Co4Pt3Ni (space group C222) was studied in r2SCAN+rVV10, where its conventional cell volume (Z = 2) equals 201.5 Å³. Within r2SCAN+U, Cu2MnAs2O8 (space group P-1) is found to have a volume of the conventional unit cell (Z = 1) of 156.7 Å³. Within SevenNet-l3i5 (machine-learned potential), CdSe (space group P3_121) (remark: doubtful) is found to have a unit-cell volume (Z = 3) of 159.4 Å³. Within r2SCAN, cubic AlP is found to have a conventional cell volume of 163.9 Å³, a number of formula units Z of 4 and a volume per atom of 20.48 Å³. Within r2SCAN, Cu2PSe4 (space group I-42m) is found to have a unit-cell volume (Z = 2) of 315.1 Å³. CdLi2SiTe4 (space group I-42m) was studied in PBEsol+D3, where its conventional cell volume (Z = 2) equals 466.1 Å³. AgCd3 (space group Cmmm) was studied in MACE-MPA-0 (machine-learned potential), where its volume of the conventional unit cell (8 atoms) equals 165.2 Å³. Within GFN1-xTB (tight binding), Si3Ge5 (space group P-43m) is found to have a volume of the unit cell of 187.3 Å³ and a number of formula units Z of 1.